Simulation summary

Within HSE06 hybrid DFT, InGa4P3Sb2 in Imm2 (+0.8% uniaxial strain along [001]) is found to have a maximum first-shell In–neighbour separation r_max of 2.750 Å and a mean lateral strain ε_lat of -0.238 %.